Compound & Symmetry & System & Functional & Remark & Optical absorption edge taken at α = 1 μm⁻¹ [eV] \\
\hline
MoO3 & R3c & gap: G0W0, wavelength: 193, thickness: 500 & r²SCAN+U with independent particles and G0W0's gap, where absorption reaches 1 per μm & by direct transitions alone, 0.15 eV above the indirect gap & 4.06 \\
wurtzite-stannite Cu2ZnGeS4 & Pmn21, #31 & - & r²SCAN with independent particles and HSE06's gap, where absorption reaches 1 per μm & - & 1.98 \\